Q: What does r2SCAN+rVV10 give for Li(110) deposited on HfH2(101), lattice match 2?
A: The work of separation per unit area is 1.44 J m-2, the minimum interfacial distance is 1.87 Å and the ΔΦ (Li relative to HfH2) is -0.485 eV.

Q: What does r2SCAN meta-GGA give for Co2BC (space group Amm2, No. 38)?
A: The bulk modulus B0 is 234 GPa.